Computed values

With r2SCAN+U, we obtain for Ca3Mn2O7 in Cmc21 a nearest neighbours (Mn–O) of 1.88 Å and a nearest neighbours (Ca–O) of 2.28 Å.